MACE-MPA-0+D3(BJ) (machine-learned potential) predicts that SrHgPBr (Pmm2) has a unit cell volume (4 atoms) of 122.1 Å³.
GGA-PBEsol predicts that VAgGa2 (P4/mmm) has a unit cell volume of 59.21 Å³, a number of atoms in the cell of 4 and a volume per atom of 14.80 Å³.
r2SCAN+rVV10 predicts that KTlCl2 (P4/mmm) has a unit cell volume (Z = 1) of 106.7 Å³.
GGA-PBEsol gives YAgAl (P-6m2) a unit cell volume (6 atoms) of 125.5 Å³.
r²SCAN gives Eu2ScP2Cl (P-3m1) a unit cell volume (6 atoms) of 143.3 Å³.
r²SCAN predicts that Ti4CoAlN2 (P-6m2) has a unit cell volume (8 atoms) of 98.50 Å³.
GGA-PBE gives Cr5Pt4Ge (P4/m) a unit cell volume (10 atoms) of 143.2 Å³ and a volume per atom of 14.32 Å³.
GGA-PBEsol predicts that TlSbTe2 (C2/m) (remark: doubtful: it relaxed to a cell whose proportions differ from the given one's by over 8%) has a unit cell volume of 259.3 Å³ and a number of formula units Z of 2.